First-principles data

With Boltzmann equation in PET-OMat, on a structure that the potential relaxed and DFT didn't, we obtain for CuHgO₂ in #12 (temperature: 300, grain: 50) an average lattice thermal conductivity at room temperature for a grain size of 50 nm (BTE, machine-learning potential) of 6.00 W m-1 K-1.